According to r2SCAN, SrMgAgSn2 (space group I-4m2) (-3% uniaxial strain along [001]) has a frequency of the lowest Γ-point optical mode (negative values denote imaginary frequencies) of 33.62 cm-1.
At the HSE06 level, YKS2 (space group R-3m) shows a frequency of the lowest Γ-point optical mode (negative values denote imaginary frequencies) of 102.8 cm-1.